Computed values

crystal; space group; system; method; remark; result
Ag6SeF12; R-3, No. 148; -; r²SCAN; -; magnetic moment 0.1 μ_B/atom
In2GeTe4; I-4; holes; HSE06 + spin-orbit coupling; -; "Seebeck coefficient S at T = 300 K and doping concentration 1e+18 cm⁻³ 593 μV K⁻¹; Seebeck coefficient S at T = 300 K and doping concentration 1e+19 cm⁻³ 398 μV K⁻¹; Seebeck coefficient S at T = 300 K and doping concentration 1e+20 cm⁻³ 220 μV K⁻¹; Seebeck coefficient S at T = 300 K and doping concentration 1e+21 cm⁻³ 64 μV K⁻¹"
HfTa2Se6; C2/m, No. 12; -; r2SCAN+rVV10; -; "plasma energy 3.22 eV; r.m.s. Fermi speed 4.21 ×10⁵ m/s; product of resistivity and mean free path 21.5 ×10⁻¹⁶ Ω m²; ωp,min 1.09 eV; ωp,max 4.27 eV; ρλ along the most favorable axis 13.3 ×10⁻¹⁶ Ω m²"
Mg8Ni2In; C2/m, No. 12; -; r²SCAN; -; "Fermi-level DOS projected onto Ni 3d orbitals (per eV per Ni atom) 0.30; Fermi-level DOS projected onto In 5s orbitals (per eV per In atom) 0.060; Fermi-level DOS projected onto In 5p orbitals (per eV per In atom) 0.58"
Sc2MnGa3; Fmmm; -; r²SCAN; -; "mean Sc Bader volume 11.9 Å³; mean Mn Bader volume 17.7 Å³; mean Ga Bader volume 21.3 Å³"
a-Si0.72Y0.21Al0.07O0.74N0.74; -; -; r2SCAN+rVV10; "a learned potential made the glass; this method failed its lab check; its conductivities tend to be low"; "κAF at 300 K 0.973 W/(m K); α(300 K) 0.472 mm²/s"
ZrFe4Al; F-43m, No. 216; -; r²SCAN; -; modulus of rigidity (G) 75 GPa
ZnGa2GeN4; I-42m, No. 121; -; r²SCAN; -; "density ρ 6.10 g/cm³; energy relative to competing phases 6 meV/atom; E_coh per atom 4.26 eV atom⁻¹"
CsTi2As2O; P4/mmm, No. 123; -; r²SCAN; the magnetic order is undecided; magnetic moment 0.1 μ_B/atom
Pd3Au4Cu; C2/m, No. 12; neutral vacant gold site (Va_Au) (next to 4 Au, 3 Cu and 5 Pd), 32-atom cell; r²SCAN; -; "average displacement of first-nearest-neighbor atoms away from the defect site -0.050 angstrom; maximum host-atom displacement Δr_max 0.098 angstrom"
Ti8Mo4Ni3Rh; Pm-3m, No. 221; -; PBEsol; -; formation energy per atom -0.4 eV atom⁻¹
BiMgCo3O8; R-3m, No. 166; -; r2SCAN+U shifted to the HSE06 gap; -; "theoretical excess of the optical onset over the energy gap 0.64 eV; direct absorption onset at α = 10 μm⁻¹ 2.70 eV; α_dir(589 nm) 3.3 per μm; η_max of an ideal 0.5 μm thick solar cell (direct transitions only) 14.3 %"
Y4Al2O9; P21/c; Zr on Y's site, site 4e at 0.02 0.1 0.31; DD-RSH-CAM; further charges may be stable; "(+/0) charge transition level above the VBM 6.53 eV; (+/0) charge transition level below the CBM 1.17 eV; (0/−) charge transition level above the VBM 6.83 eV; (0/−) charge transition level below the CBM 0.88 eV"
KTlSbF5; Cmcm, No. 63; element: F, temperature: 500, vacancies: 2; PET-MAD corrected by r2SCAN, by classical dynamics; -; "log10 of the F tracer diffusion coefficient (or its upper bound) at 500 K with 2% F vacancies, from MD with a DFT-corrected potential -6.90 cm²/s; log₁₀ F-ion conductivity (or upper bound) at 500 K with 2% F vacancies from MD with a DFT-corrected potential -1.42 S/cm; Ea for F diffusion (2% F-site vacancies, DFT-corrected MLIP-MD) 0.29 eV"
Y4SiTeSe2; P2/m, No. 10; -; r2SCAN+rVV10; -; "shortest Y–Si bond length 2.83 angstrom; shortest Y–Se bond length 2.85 angstrom; shortest Y–Te bond length 3.02 angstrom"
orthorhombic CaVO3; -; -; r2SCAN+U shifted to the HSE06 gap; -; "zero-frequency electronic refractive index 2.51; high-frequency relative permittivity 6.31; index of refraction at 589 nm 2.94; Δn(λ → ∞) 0.270; 589 nm birefringence 0.689; direct absorption onset at α = 1 μm⁻¹ 1.94 eV"